First-principles data

Crystal, Space group, Theory, Result
Mg2V2O7 (001)/MnS (100) heterojunction, -, r2SCAN+rVV10 with HSE06 band edges, valence band lineup (Mg2V2O7 measured from MnS) -3.25 eV; conduction band lineup (Mg2V2O7 measured from MnS) -1.85 eV
Ba3TiP3, Cmce, r2SCAN, mean-field transition temperature TMF 287 K; Weiss temperature 287 K; bandwidth of the spin-wave dispersion 400 meV